Computed values

r²SCAN, by a search for non-collinear orders gives Mn$_3$Pd (space group P6$_3$/mmc) a M$_{tot}$ (noncollinear) of 0.00 μB per formula unit.

DFT (r2SCAN) gives BaPd$_3$Ge (space group Imma) a plasma energy ħω_p of 3.38 eV, a Fermi velocity v$_F$ (rms) of 4.67 ×10⁵ m/s, an electrical resistivity times electron MFP of 21.7 ×10⁻¹⁶ Ω m², a ħω_p,min of 3.32 eV, a maximum plasma frequency of 3.48 eV and a ρ$_{0λ}$ along the best axis of 19.1 ×10⁻¹⁶ Ω m².

DFT (r2SCAN) predicts that VMnFe$_{14}$ (space group Cmmm) has an average atomic basin volume of vanadium from Bader analysis of 10.5 Å3, an average atomic basin volume of manganese from Bader analysis of 11.7 Å3 and an average atomic basin volume of iron from Bader analysis of 12.1 Å3.

r²SCAN with HSE06 band edges predicts that Ba$_3$In on a-Al$_2$O$_3$ (remark: a learned potential made the glass; doubtful) has a barrier height Φ$_{Bp}$ of 5.135 eV.